Simulation summary

GGA-PBEsol gives orthorhombic SrTiO₃ (Amm2) a volume of the unit cell (10 atoms) of 118.5 Å³ and a volume per atom of 11.85 Å³.

HSE predicts that monoclinic LaTl₅Te₄ (C2/m) has a unit-cell volume of 776.4 Å³, a number of atoms in the cell of 20 and a volume per atom of 38.82 Å³.

r²SCAN+rVV10 predicts that cubic La₃Au₃Bi₄ (I4̄3d) has a volume of the conventional unit cell (40 atoms) of 1104 Å³.

DFT-LDA gives trigonal Ca₂LaS₃ (P3̄m1) a conventional cell volume (Z = 1) of 133.9 Å³.

r²SCAN predicts that rocksalt CaO (Fm3̄m) has a unit cell volume of 110.0 Å³ and a number of formula units Z of 4.

PET-OMAD-S (machine-learned potential) predicts that monoclinic Li₆YLuAs₄ (C2/m) has a unit cell volume of 404.4 Å³ and a number of atoms in the cell of 24.

PET-MAD-S 1.6 (machine-learned potential) predicts that monoclinic Hf₃TiO₈ (P2/m) has a unit cell volume (12 atoms) of 143.9 Å³ and a volume per atom of 11.99 Å³.

OFR2 predicts that rhombohedral LuInB₂O₆ (R3̄) has a unit-cell volume (hexagonal axes) of 326.3 Å³, a number of atoms in the cell of 30 and a volume per atom of 10.88 Å³.

PET-OMat-S (machine-learned potential) predicts that trigonal NiAgCu₂ (P3̄m1) has a unit-cell volume (4 atoms) of 52.53 Å³ and a volume per atom of 13.13 Å³.

HSE gives tetragonal Cd₄ZnTe₅ (I4̄m2) a conventional cell volume of 680.2 Å³, a number of formula units Z of 2 and a volume per atom of 34.01 Å³.

r²SCAN predicts that monoclinic Zn₂Pt₃O₈ (C2/m) has a volume of the conventional unit cell of 300.6 Å³ and a number of atoms in the cell of 26.

r²SCAN predicts that KCa2Nb3O10 (P21/m) has a cell volume (64 atoms) of 882.6 Å³.

r²SCAN predicts that KCdAs (P4/nmm) has a volume of the unit cell of 165.2 Å³, a number of formula units Z of 2 and a volume per atom of 27.53 Å³.

r²SCANh gives tetragonal LiCuO (I4/mmm) a cell volume of 269.0 Å³, a number of atoms in the cell of 24 and a volume per atom of 11.21 Å³.

r²SCAN predicts that orthorhombic Ru₅PtGa₆ (Immm) has a unit cell volume (24 atoms) of 326.6 Å³ and a volume per atom of 13.61 Å³.

DFT-LDA gives ZrTiGeSi3 (C2) a volume of the unit cell of 182.1 Å³ and a number of formula units Z of 2.

PET-OMat-S (machine-learned potential) predicts that hexagonal BaPd₅ (P6/mmm) has a volume of the conventional unit cell of 119.3 Å³ and a number of atoms in the cell of 6.

r²SCAN gives rhombohedral CsKNaAu₃Bi₂ (R3m) a volume of the unit cell (hexagonal axes) of 755.8 Å³ and a number of atoms in the cell of 24.

PET-OMat-S (machine-learned potential) gives K3SbBr6 (Fm-3m) a volume of the conventional unit cell (40 atoms) of 1670 Å³ and a volume per atom of 41.76 Å³.

r²SCAN+rVV10 predicts that trigonal TlSrAcBr₆ (P3̄1c) has a unit cell volume of 720.9 Å³ and a number of formula units Z of 2.

r²SCAN+rVV10 predicts that Pb2F3 (Pca21) has a unit-cell volume of 1477 Å³ and a number of formula units Z of 16.

EAM (force field) predicts that face-centered cubic Co has a unit cell volume of 44.68 Å³ and a number of atoms in the cell of 4.

r²SCAN predicts that tetragonal Sr₂CrIrO₆ (I4/m) has a cell volume (Z = 2) of 236.4 Å³.

r²SCAN predicts that monoclinic Fe₇Pb₇F₃₄ (C2/m) (remark: not the ground state) has a conventional cell volume of 1368 Å³ and a number of formula units Z of 2.

r²SCAN gives orthorhombic InAs (Cmcm) a cell volume V (Z = 12) of 569.7 Å³.

r²SCAN gives trigonal Lu₂N (P3̄m1) a volume of the conventional unit cell of 56.42 Å³ and a number of atoms in the cell of 3.

r²SCAN gives monoclinic Zn₃CdO₂Se₂ (C2) a cell volume of 280.7 Å³ and a number of formula units Z of 2.

GGA-PBEsol gives orthorhombic RbKAuSb (Ama2) a unit-cell volume (Z = 4) of 554.6 Å³ and a volume per atom of 34.66 Å³.

MACE-MPA-0 (machine-learned potential) gives tetragonal TiWCo₆ (P4/mmm) a volume of the conventional unit cell of 93.74 Å³ and a number of formula units Z of 1.

PET-OMAD-S (machine-learned potential) predicts that trigonal In₅GaN₆ (P3m1) has a cell volume V (Z = 1) of 178.2 Å³.

HSE06+D3(BJ) predicts that rhombohedral TiWS₃Se (R3m) has a volume of the unit cell (hexagonal axes, 18 atoms) of 320.5 Å³.

r²SCANh gives tetragonal Th₂N₂Te (I4/mmm) a conventional cell volume (10 atoms) of 221.3 Å³.